rhodium vanadium oxide (RhVO4) in Cmcm, no. 63 was studied in r²SCAN, where its energy relative to competing phases equals 34 meV/atom.
Within r2SCAN+rVV10, BaSiF6 in R-3, no. 148 is found to have an energy relative to competing phases of -184 meV/atom.
Within r²SCAN, RbTlO(CO3) in Pm, no. 6 is found to have an energy relative to competing phases of 36 meV/atom.